| Crystal | Symmetry | experiment | Theory | Result |
|---|---|---|---|---|
| SnSbBS4 | P21 | - | r²SCAN | refractive indices for light polarised (along c) 2.453; refractive indices for light polarised (at θ = 73° from z and φ = 0° from x) 2.539; refractive indices for light polarised (along b) 3.016 |
| silicon dioxide (SiO2) | I-42d | SiO2 (cristobalite): refractive index 1.484 (at 589 nm, in the basal plane); SiO2 (hexagonal): refractive index 1.5479 (single crystal, at 768 nm, along c, 291 K) | r²SCAN | refractive indices for light polarised (across c) 1.465; refractive indices for light polarised (along c) 1.468 |
| InAl3N4 | Cm | - | r²SCAN | refractive indices for light polarised (along b) 2.165; refractive indices for light polarised (at θ = 42° from z and φ = 180° from x) 2.184; refractive indices for light polarised (at θ = 48° from z and φ = 0° from x) 2.232 |
| ordered Ba0.5Sr0.5CuSF | P4mm | - | r²SCAN | refractive indices for light polarised (across c) 2.346; refractive indices for light polarised (along c) 2.002 |
| MnAlSi | I4mm | - | r²SCAN | refractive indices for light polarised (across c) 4.341; refractive indices for light polarised (along c) 4.407 |
| orthorhombic lanthanum tantalate | - | - | r²SCAN | refractive indices for light polarised (along a) 2.202; refractive indices for light polarised (along b) 2.139; refractive indices for light polarised (along c) 2.154 |
| CaZn2Si2O7·H2O | Aea2 | CaZn2Si2O7(H2O) (junitoite): refractive index 1.664 (at 589 nm) | r²SCAN | refractive indices for light polarised (along a) 1.681; refractive indices for light polarised (along b) 1.681; refractive indices for light polarised (along c) 1.689 |
| CaZnSnF6 | P312 | - | r²SCAN | refractive indices for light polarised (across c) 1.639; refractive indices for light polarised (along c) 1.634 |